Calculated properties

Mg14ZnMnO16 (space group Pmmm), at 600 K by r²SCAN+U -> single-grain lattice thermal conductivity κl (a axis, 100 nm grain) 7.3 W m-1 K-1, intragrain lattice thermal conductivity along b for a grain size of 100 nm 6.8 W m-1 K-1, intragrain lattice thermal conductivity along c for a grain size of 100 nm 6.2 W m-1 K-1